Calculated properties

DFT-PBE run on HfTiO4 (P-421m) finished: unit cell volume (12 atoms) = 141.0 Å³, volume per atom = 11.75 Å³
r2SCAN+rVV10 run on BiTeBr (P63mc) finished: unit cell volume (Z = 2) = 210.7 Å³, volume per atom = 35.12 Å³
r2SCAN+U run on Cu2Ge3O8 (C2/m) finished: unit cell volume = 267.8 Å³, number of formula units Z = 2
DFT-r2SCAN run on In4BaGe2 (P42/mnm) finished: unit cell volume (Z = 2) = 378.7 Å³, volume per atom = 27.05 Å³
r2SCAN+rVV10 run on Na3MnSn3Se8 (R-3m) finished: unit cell volume (hexagonal axes, Z = 3) = 1116 Å³
DFT-r2SCAN run on CaNaSb (F-43m) finished: unit cell volume = 398.9 Å³, number of formula units Z = 4, volume per atom = 33.24 Å³
PET-OMAD-S (machine-learned potential) run on InAlSe2 (I-42d) finished: unit cell volume = 427.7 Å³, number of formula units Z = 4, volume per atom = 26.73 Å³
r2SCAN+U run on VAsO4 (Pnma) finished: unit cell volume (Z = 4) = 282.2 Å³
DFT-r2SCAN run on Cu4Zr6ScY (I4mm) finished: unit cell volume = 477.2 Å³, number of formula units Z = 2, volume per atom = 19.88 Å³
optB86b-vdW run on HfTeI (P-1) finished: unit cell volume (12 atoms) = 376.3 Å³
DFT-r2SCAN run on CdP2 (I4122) finished: unit cell volume (Z = 4) = 269.1 Å³
DFT-r2SCAN run on ZnLa (Cmcm) finished: unit cell volume = 215.4 Å³, number of formula units Z = 4, volume per atom = 26.92 Å³
DFT-r2SCAN run on Zr3F11 (C2) finished: unit cell volume = 734.2 Å³, number of formula units Z = 4
DFT-PBE run on Li3FeO4 (Pmn21) finished: unit cell volume = 171.5 Å³, number of atoms in the cell = 16
DFT-r2SCAN run on Ge3Si7 (Imm2) finished: unit cell volume (20 atoms) = 416.8 Å³
DFT-r2SCAN run on Ta2CN (P4/mmm) finished: unit cell volume = 43.63 Å³, number of formula units Z = 1